At the r2SCAN0 level, hexagonal close-packed ruthenium metal shows a Debye temperature of 613 K. Experiment gives it a Debye temperature of 580 K (A3).
At the HSEsol level, layered VLiO2 shows a Debye temperature of 721 K.